Calculated properties

Q: What does PBE give for TlF in I-43m, no. 217?
A: The volume of the unit cell is 332.8 Å³ and the number of atoms in the cell is 16.

Q: What does PET-OMat-S (machine-learned potential) give for Cd4SSeTe2 in R3m?
A: The volume of the unit cell (hexagonal axes) is 768.4 Å³ and the number of formula units Z is 3.

Task: estimate the r²SCAN+U result for VAcO3 in Pm-3m, no. 221.
Answer: volume of the unit cell 62.85 Å³, number of formula units Z 1 and volume per atom 12.57 Å³

Q: What does PBE give for ferruccite (NaBF4) in Cmcm, no. 63?
A: The volume of the unit cell is 303.1 Å³ and the number of atoms in the cell is 24.

Task: estimate the r2SCAN result for ZrS in P4/nmm, no. 129.
Answer: volume of the unit cell (Z = 2) 72.04 Å³

Q: What does PBEsol give for Hg2Cd3ZnS6 in P1, no. 1?
A: The volume of the unit cell (Z = 1) is 286.6 Å³ and the volume per atom is 23.88 Å³.

Task: estimate the LDA result for LiCaP in P63/mmc, no. 194.
Answer: volume of the unit cell (6 atoms) 108.7 Å³

Task: estimate the SevenNet-0+D3(BJ) (machine-learned potential) result for Ag3K3SbAs in R3m, no. 160.
Answer: volume of the unit cell (hexagonal axes, Z = 3) 674.3 Å³